PdCo2Te6 (#162) by r2SCAN+rVV10 → bulk modulus K 58 GPa
BaGa2B2O7 (Cmcm) by r²SCAN → bulk modulus K 89 GPa